Simulation summary

Crystal; Space group; System; Functional; Remark; Result
NdFe6Ga6; Immm, #71; -; r2SCAN meta-GGA; -; bulk modulus B 111 GPa
C20H22N2O10; P-1, #2; -; r2SCAN+rVV10 shifted to the HSE06 gap; -; "direct absorption onset at α = 1 μm⁻¹ 3.26 eV; theoretical energy difference ΔE (absorption onset minus band gap) 0.11 eV; direct absorption onset at α = 10 μm⁻¹ 3.70 eV; direct absorption coefficient at 589 nm 0.00 per μm; ideal solar cell efficiency for a 0.5 μm thick absorber with direct absorption only 2.2 %"
HfZr2Ir3; Immm, #71; -; r2SCAN meta-GGA; -; "magnitude of CQ(Zr) 11.9 MHz; highest NQR transition frequency for Zr 3.18 MHz"
Mg2Pd3Sn3; P63/mcm; -; HSE06 hybrid DFT; -; DOS near EF (about ±0.4 eV) 0.281 states/eV per atom
1T-PtS2; P-3m1, #164; V_Pt[0] center, platinum-rich environment; r2SCAN+rVV10; -; formation enthalpy 4.4 eV
K2SiSe3; C2/m, #12; -; r2SCAN+rVV10; -; "main component Vzz of the EFG tensor at Si -3.05 ×10²¹ V/m²; EFG asymmetry parameter η at the Si site 0.65"
TiTaC2; R-3m, #166; -; r2SCAN+DMFT at 600 K with a fixed double counting, paramagnetic; -; "paramagnetic DMFT band gap 0.0 eV; DMFT mass renormalization 1.00; linear specific-heat coefficient γ (DMFT, per f.u.) 2.8 mJ/(mol K²); maximum DMFT instantaneous local moment √⟨m_z²⟩ 1.48 μ_B; largest long-time local moment (z component, paramagnetic DMFT) 0.00 μ_B"
amorphous 78.7In2O3-14.8SnO2-6.5Al2O3 (mol%); -; -; r2SCAN+rVV10; a learned potential made the glass; ρ 6.70 g/cm³
Ba5P8; C2/m, #12; -; r2SCAN+rVV10; -; "formation energy relative to the convex hull 89 meV atom⁻¹; cohesive energy Ec 4.06 eV atom⁻¹; mass density 4.04 g/cm³"
AgPuBr6; C2/m, #12; -; r2SCAN+rVV10; -; "main component Vzz of the EFG tensor at Ag -4.61 ×10²¹ V/m²; EFG asymmetry parameter η at the Ag site 0.29"
amorphous Hf18.18Si18.18O45.45N18.18; -; N_O center, mean across sites; HSE06 hybrid DFT; "this method failed its lab check in oxides; a learned potential made the glass"; "E(0/+1) - E_VBM 1.33 eV; E_CBM - E(0/+1) 3.05 eV; E(-1/0) - E_VBM 1.09 eV; E_CBM - E(-1/0) 3.29 eV; E(-1/+1) - E_VBM 1.21 eV; E_CBM - E(-1/+1) 3.17 eV"
KSrCuH4; P2_1/m, #11; -; r2SCAN shifted to the HSE06 gap; -; "long-wavelength refractive index 1.87; high-frequency dielectric constant 3.48; n at 589 nm 1.94; optical anisotropy Δn in the long-wavelength limit 0.054; birefringence at a wavelength of 589 nm 0.066; Abbe number 15"
T2-V5SiB2; -; -; r2SCAN meta-GGA; -; "main component Vzz of the EFG tensor at Si 1.15 ×10²¹ V/m²; EFG asymmetry parameter η at the Si site 0.00; main component Vzz of the EFG tensor at B 0.40 ×10²¹ V/m²; EFG asymmetry parameter η at the B site 0.21; magnitude of CQ(B) 0.388 MHz; highest NQR transition frequency for B 0.195 MHz"
Ge5Si2C; Cmm2, #35; V_Si[0] center, periodic cell with 32 atoms; r2SCAN meta-GGA; -; largest host-atom relaxation distance 0.489 Å
C34H28N6O2; P-1; -; r2SCAN+rVV10; -; "carbon 2p occupation number per atom 2.8; C 2p-band center vs. VBM (occupied states) -4.83 eV; hydrogen 1s occupation number per atom 0.7; H 1s-band center vs. VBM (occupied states) -5.56 eV; oxygen 2p occupation number per atom 4.3; O 2p-band center vs. VBM (occupied states) -4.58 eV"
Au2SbS2; C2/m, #12; -; HSE06+SOC; -; "intrinsic charge-carrier density (ni, 600 K) 1.1e+15 per cm³; intrinsic charge-carrier density (ni, 900 K) 1e+17 per cm³"
LaInBi2; P4/mmm, #123; -; r2SCAN+rVV10; -; ρλ along the worst axis 24.0 ×10⁻¹⁶ Ω m²
Rb4CuGe2O7; P-1, #2; -; r2SCAN meta-GGA; -; "formation energy relative to the convex hull 21 meV atom⁻¹; cohesive energy Ec 4.18 eV atom⁻¹; mass density 4.00 g/cm³"
Gd7YO12; I2_12_12_1, #24; T/K = 300; r2SCAN meta-GGA; -; "phonon frequency at 50% of cumulative κ_lat (grain size 100 nm) 59 1/cm; phonon frequency at 90% of cumulative κ_lat (grain size 100 nm) 130 1/cm"
Y2FeCuC; P4/mmm, #123; -; r2SCAN meta-GGA; -; "TN 562 K; T_ord (mean field) 921 K; magnon bandwidth 378 meV; highest magnon speed 81 km/s; slowest magnon speed 53 km/s"
Ta3GeB2; P6_3/mmc, #194; -; r2SCAN meta-GGA; -; ρλ along the worst axis 17.0 ×10⁻¹⁶ Ω m²
F-43m VFeSb(110) on I4mm BaSrTi2O6(100) [perovskite (110)]; -; -; r2SCAN+rVV10; -; "work of separation 1.97 J m⁻²; shortest nearest-neighbor distance across the interface 1.82 Å; interfacial dipole 0.73 eV"
ZnIn2TeS3; P1, #1; -; HSE06 hybrid DFT; -; theoretical band gap 2.0 eV
NbPd3Se4; P-43m, #215; -; r2SCAN+rVV10; -; "interband ε2 at 0.5 eV 35; interband ε2 at 0.75 eV 13; interband ε2 at 1 eV 5.7; interband ε2 at 1.25 eV 6.8; interband ε2 at 1.5 eV 14; interband ε2 at 2 eV 3.6"